First-principles data

lanthanum antimonide [#123] by r2SCAN+rVV10 → 11 component of the elastic stiffness tensor in Voigt notation 127 GPa, 12 component of the elastic stiffness tensor in Voigt notation 33.7 GPa, 13 component of the elastic stiffness tensor in Voigt notation 35.9 GPa, 33 component of the elastic stiffness tensor in Voigt notation 103 GPa, 44 component of the elastic stiffness tensor in Voigt notation 1.7 GPa, 66 component of the elastic stiffness tensor in Voigt notation 42.4 GPa
Hf4PtPd [P4/mmm], +2.4% uniaxial strain along [001] by r2SCAN+SOC → mean atomic volume 19.3 Å³ per atom
MgSc2Hf3N6 [#12] by r2SCAN meta-GGA → bulk modulus B0 230 GPa
AlLiF6 [#225] by SevenNet-l3i5 (machine-learned potential) → formation enthalpy -2.43 eV atom⁻¹
YMg2Au2Ga2 [#166] by r2SCAN meta-GGA → unscreened Drude plasma energy 5.27 eV, smallest principal Drude plasma energy ħω_p 5.03 eV, lowest plasmon energy ħω_pl 12.87 eV, plasmonic quality factor −ε1/ε2 at 633 nm 0.09, solar absorptivity of the opaque material 40 %, T_lum (film thickness 10 nm) 41 %
ZrSbO4 [#2], temperature: 300, mass of: Sb, mass: 209.0 by Boltzmann equation in r2SCAN, with Sb's mass set to 209 → share of κ_lat due to interband phonon tunnelling at 300 K (r2SCAN, Boltzmann equation, mass substitution on one element) 30.60 %, four-phonon contribution to the total scattering rate of heat-carrying phonons at 300 K with one element's mass modified (BTE, r2SCAN) 20.0 %, phonon mean free path at 50% cumulative lattice thermal conductivity at 300 K (BTE, r2SCAN, one element's mass changed) 8.7 nm, κL along a at 300 K (BTE, r2SCAN, one element's mass modified) 1.98 W/m-K, κL along b at 300 K (r2SCAN, phonon BTE, modified mass for one element) 1.73 W/m-K, κL along c at 300 K (r2SCAN BTE, mass of one atomic species changed) 1.70 W/m-K
BiCrSe2 [R-3m] by r2SCAN+rVV10 → wavelength of the dip in R(λ) 650 nm, reflectance at the local minimum of the reflection spectrum 42 %
Ba3V4O13 [C2/c], on the r2SCAN+D4 structure by r2SCAN meta-GGA → high-frequency dielectric constant 3.35
Ba2ZrF8 [Pnma], at 300 K by r2SCAN meta-GGA → κL along a in a single 100 nm grain 0.79 W/m-K, intragrain lattice thermal conductivity along b for a grain size of 100 nm 1.3 W/m-K, κL ∥ c (within one 100 nm grain) 1.2 W/m-K
Sc2InGaO6 [#164] by r2SCAN+D3(BJ) → static dielectric constant 27.3
InSbS4 [#82] by SCAN → mean atomic volume 28.3 Å³ per atom
MnAu3 [#59] by r2SCAN meta-GGA → mean Mn Bader volume 11.1 Å³, mean Au Bader volume 18.9 Å³
K2SnSe3 [P-1] by r2SCAN+rVV10 → phonon free energy Fph(50 K) 20 meV atom⁻¹, phonon free energy Fph(100 K) 13 meV atom⁻¹, phonon free energy Fph(200 K) -16 meV atom⁻¹, phonon free energy Fph(298 K) -56 meV atom⁻¹, phonon free energy Fph(600 K) -224 meV atom⁻¹, phonon free energy Fph(1000 K) -505 meV atom⁻¹
β-Al1.5In0.5O3/β-AlGaO3 on β-AlGaO3(010) by a dielectric-dependent hybrid+SOC → conduction band offset of β-AlGaO3 with respect to β-Al1.5In0.5O3 0.433 eV, theoretical bandgap of β-Al1.5In0.5O3 6.210 eV, theoretical bandgap of β-AlGaO3 6.405 eV
SrGa2Te2Se2 [Cccm] by r2SCAN+rVV10 → hole effective mass along c 0.34 m₀, m*h,a 1.0 m₀, b-axis hole mass mh,b 1.9 m₀
TbNi2P2 [#139] by r2SCAN meta-GGA → plasma frequency ωp 4.34 eV, root mean square (RMS) electron velocity on the Fermi surface 5.62 ×10⁵ m/s, ρ0 × λ 15.0 ×10⁻¹⁶ Ω m², lowest plasma frequency ωp 4.11 eV, Drude plasma energy (maximum over directions) 4.77 eV, ρλ along the most favorable axis 12.3 ×10⁻¹⁶ Ω m²